## NiZrW3O12 (R-3)
HSE results
remark: the magnetic order is undecided
total magnetic moment per atom: 0.12 Bohr magnetons per atom

## calcium titanium fluoride (CaTiF5) (C2/c), at 300 K
r2SCAN+U results
phononic part of the thermal conductivity for heat flow along the crystallographic a axis: 2.9 W/m·K
LTC along the b-axis: 1.7 W/m·K
lattice part of the thermal conductivity along c: 2.2 W/m·K

## rocksalt potassium hydride, (210) slab, top layer a half-occupied layer of KH, then KH, from the bulk band edges
HSE results
surface ionization potential (IP): 4.59 eV

## iron beryllium silicide (Fe3BeSi2) (P-3m1)
GGA-PBEsol results
V/N: 9.7 Å^3/atom